| crystal | space group | theory | result |
|---|---|---|---|
| K3H2F | Immm | SCAN+rVV10 | cell volume V (Z = 2) 244.8 Å³; volume per atom 20.40 Å³ |
| Ti3MoN4 | I4/mmm | r²SCAN | cell volume V 153.9 Å³; number of formula units Z 2; volume per atom 9.620 Å³ |
| FePt3Au2 | C2/m | SevenNet-l3i5 (machine-learned potential) | cell volume V (12 atoms) 188.6 Å³; volume per atom 15.72 Å³ |
| Ti4TaC4 | I4/m | r²SCAN | cell volume V 205.9 Å³; number of atoms in the cell 18 |